{"formula": "Sc3In2AlN6", "sg": "P2/m", "xc": "DFT-PBEsol", "unit-cell volume [Å³]": 134.5, "number of formula units Z": 1}
{"formula": "Mo3SnS7Te", "sg": "P3m1", "xc": "HSE06+D3(BJ)", "cell volume [Å³]": 221.1, "number of formula units Z": 1, "volume per atom [Å³]": 18.42}
{"formula": "BaNiP", "sg": "P6_3/mmc", "xc": "r²SCAN+rVV10", "unit cell volume (6 atoms) [Å³]": 130.3}
{"formula": "ordered Sn1.5Ge0.5C", "sg": "P3m1", "xc": "PET-OMat-S (machine-learned potential)", "unit cell volume [Å³]": 121.7, "number of atoms in the cell": 6}
{"formula": "In4PAsSb2", "sg": "P3m1", "xc": "DFT-PBE", "cell volume (8 atoms) [Å³]": 254.8}
{"formula": "Cr3Si-type Mo3Pt", "xc": "DFT-r2SCAN", "conventional cell volume (8 atoms) [Å³]": 124.2}
{"formula": "Mg2Hg", "sg": "I4/mmm", "xc": "DFT-r2SCAN", "cell volume [Å³]": 124.6, "number of atoms in the cell": 6}
{"formula": "TaPtS4", "sg": "P2/m", "xc": "PBE+D3(BJ)", "unit-cell volume [Å³]": 114.6, "number of formula units Z": 1}
{"formula": "CoAuSn8", "sg": "C222", "xc": "DFT-PBE", "cell volume [Å³]": 490.5, "number of formula units Z": 2}
{"formula": "Ti12Cu3Ni", "sg": "I4/mmm", "xc": "DFT-r2SCAN", "unit cell volume [Å³]": 497.8, "number of formula units Z": 2}
{"formula": "Cd2SSe", "sg": "P-4m2", "xc": "PET-OMAD-S (machine-learned potential)", "volume of the conventional unit cell (4 atoms) [Å³]": 105.5}
{"formula": "patronite VS4", "xc": "r²SCAN+D4", "volume of the conventional unit cell [Å³]": 851.6, "number of atoms in the cell": 40}
{"formula": "C15 ScNi2", "xc": "HSEsol", "volume of the unit cell [Å³]": 313.9, "number of formula units Z": 8}
{"formula": "TiNbC2", "sg": "P4/mmm", "xc": "revTPSS", "cell volume (Z = 1) [Å³]": 42.63, "volume per atom [Å³]": 10.66}
{"formula": "Sc3RhSi3", "sg": "Pnma", "xc": "DFT-r2SCAN", "unit cell volume [Å³]": 478.2, "number of atoms in the cell": 28}
{"formula": "Mg3Cu", "sg": "Pnma", "xc": "DFT-r2SCAN", "cell volume (Z = 4) [Å³]": 310.1}